DFT results

Compound & Symmetry & System & Functional & Remark & Result & experiment \\
\hline
beta-Y$_2$Si$_2$O$_7$ & - & - & r2SCAN & - & mass density 4.01 g/cm3; energy relative to competing phases -23 meV/atom; atomization energy per atom 6.91 eV/atom & density 4.05 g/cm³ (keiviite, monoclinic, thortveitite group) \\
Zn$_3$SiAs$_4$ & I$\bar{4}$2m & - & r2SCAN+rVV10 & - & net spin moment 0.00 Bohr magnetons per atom & - \\
BaAg$_2$Te$_2$ & Pnma & - & r2SCAN+rVV10 and r2SCAN & - & most intense Raman peak 133 cm-1; percent of the area under the Raman spectrum due to the strongest band 49; Raman efficiency of the strongest peak 2600 ×10⁻⁹ per cm per sr; Raman scattering efficiency integrated over the whole spectrum 5500 ×10⁻⁹ per cm per sr; directionally averaged high-frequency permittivity 9.10 & - \\
Ga$_6$Al$_2$AsSb$_7$ & P3m1 & neutral point defect V$_{Al}$ (site 2 of 2), 48-atom cell & r2SCAN+D3(BJ)-ATM & doubtful & total spin magnetic moment of the cell 0.407 μ_B; maximum atom-resolved spin moment 0.061 μ_B & - \\
LaAu$_4$Ge & Cmcm & - & r2SCAN & - & intensity reflection coefficient at 450 nm 49 %; intensity reflection coefficient at 550 nm 57 %; intensity reflection coefficient at 633 nm 58 %; intensity reflection coefficient at 650 nm 58 % & - \\
ScBr$_4$ & C2/m & - & r2SCAN+rVV10 & - & E_above_hull 54 meV/atom; atomization energy per atom 3.54 eV/atom; mass density 3.39 g/cm3 & - \\
Ta$_2$GaN & P6$_3$/mmc & ruthenium dissolved at low concentration & r2SCAN & - & solution enthalpy ΔH$_{sol}$ of ruthenium 0.63 eV; enthalpy of dissolution per Ru atom at saturation 1.89 eV; Ru-induced volume change per dopant atom 1.5 Å³ & - \\
AgCrTiS4 & P2 & In substituting for Ti (site 2 of 2), 1 in 4 & r2SCAN & doubtful: the moment doesn't fit the electron count, so bands are partly filled on this k-mesh & total spin magnetic moment of the cell 11.3 μ_B; maximum atom-resolved spin moment 2.833 μ_B & - \\
NdPdGa & Pnma & - & r2SCAN & - & interband part of Im ε(ω) at a photon energy of 3 eV 9.9; interband part of Im ε(ω) at a photon energy of 5 eV 7.2 & - \\
α-MoB(001) covered by WC-type MoP(10$\bar{1}$0) & - & - & r2SCAN+rVV10 & - & ideal work of separation (W$_{sep}$) 2.72 J/m²; shortest interatomic distance across the interface 2.48 Å; contact potential 0.717 eV & - \\
zircon (ZrSiO$_4$) & - & F$_{O}$-Y$_{Zr}$ associate & HSE06 & the host may rearrange around F_O–Y_Zr(-2) & transition level ε(2-/0) measured from the VBM 5.76 eV; transition level ε(2-/0) measured down from the CBM 0.70 eV & - \\
Zr10Al3Sb3 & P-62m & - & r2SCAN & - & C11 210 GPa; C12 97.3 GPa; C13 49.0 GPa; C33 211 GPa; C44 61.1 GPa & - \\